formula  symmetry  theory  result
cubic CuPd2Ge  Fm-3m  HSE12s  DOS within ~0.2 eV of EF 0.318 states/eV per atom; Fermi velocity averaged over the Fermi surface 10.40 10⁵ m/s
Ca2Ir2Ge2B  C2/m  r²SCAN  C44 34.1 GPa; C55 57.5 GPa; C66 57.3 GPa; C15 -15.3 GPa; C25 9.2 GPa; C35 21.8 GPa